DFT results

Hf2WN in Immm was studied in hybrid DFT (HSE06), where its energy of formation equals -0.56 eV per atom.
Within DFT (r2SCAN), BaAuIn₃ in I4mm is found to have a lattice constant a of 4.813 Å, a lattice constant c of 12.04 Å, a density of 8.078 g/cm³ and a mean distance to the nearest neighbour of 2.956 Å.
A neutral Zr vacancy in SrZrO3 in Pnma (Zr-rich) was studied in DFT (r2SCAN), where its change of net moment equals 0.0 μB.
Within r²SCAN+rVV10, Rb₂SrPbCl₆ in P2₁/c is found to have an energy above hull of 35 meV/atom, a cohesive energy of 3.68 eV/atom, a density of 3.46 g/cm³ and a formation energy with spin-orbit coupling of -2.191 eV/atom.
Na₃VO₄·3H₂O in R3 was studied in DFT (r2SCAN), where its strongest infrared line equals 3285 cm-1, its strongest infrared line's intensity equals 4772 km/mol, its total infrared intensity equals 15823 km/mol and its highest polar longitudinal frequency equals 3333 cm-1.
TlEu₂Se₃ in Immm was studied in r²SCAN+rVV10, where its resistivity times mean free path along worst axis equals 149 ×10⁻¹⁶ Ω m² and its spin polarisation of current equals -13 %.
ordered Ba₀.₂₅Sr₀.₇₅In in P4/mmm was studied in DFT (r2SCAN), where its bulk modulus equals 29 GPa.
Within DFT (r2SCAN), TiNiRhGa in F4̄3m is found to have a reflectance (450 nm) of 47 %, a reflectance (550 nm) of 47 %, a reflectance (633 nm) of 50 % and a reflectance (650 nm) of 51 %.
Within r²SCAN+rVV10, C9H18S2Te in P21 is found to have an electrons per atom (filled shells, Te 5p) of 3.9, a band centre from the valence band top (filled shells, Te 5p) of -1.67 eV, an electrons per atom (filled shells, S 3p) of 4.2 and a band centre from the valence band top (filled shells, S 3p) of -3.04 eV.
Within r²SCAN+rVV10, F-43m ZnS(110) on P4mm PbTiO3(100) is found to have a work of separation of 0.74 J/m², a shortest distance across of 2.04 Å and an interface dipole of 1.13 eV.
the P6/mmm CoSn(0001)/F4̄3m InSb(111)A interface was studied in r²SCAN+rVV10 with HSE06 band edges (remark: this method failed a lab check: a barrier's change between two metals on one substrate), where its electron barrier equals -0.107 eV and its hole barrier equals 0.195 eV.
Chlorine in an interstitial position (Clᵢ) in 4H-silicon carbide in P6₃mc was studied in r²SCAN with HSE06 band edges, where its transition level above valence band (+1/0) equals 2.75 eV and its transition level below conduction band (+1/0) equals 0.39 eV.
NiPdCu2 in P4/mmm was studied in DFT (r2SCAN), where its calculated band gap equals 0.00 eV.
Sulfur-site fluorine (F_S) in Cs₂Ba₃Cu₂Sb₂S₁₀ in C2/m (8j site at (0.17, 0.26, 0.23), most favorable growth conditions for the defect) was studied in r²SCAN+rVV10 with HSE06 band edges, where its formation energy with Fermi level in mid gap equals 1.08 eV.
U₂(C₂O₄)F₆·2H₂O in C2/c was studied in r²SCAN+U, where its isochoric specific heat at 298 K equals 0.461 J/(g K).
Within DFT (r2SCAN), Y₂Pd₃PtSi₄ in P4̄m2 is found to have an interband ε2 (0.5 eV) of 47, an interband ε2 (0.75 eV) of 31, an interband ε2 (1 eV) of 26, an interband ε2 (1.25 eV) of 20, an interband ε2 (1.5 eV) of 16 and an interband ε2 (2 eV) of 13.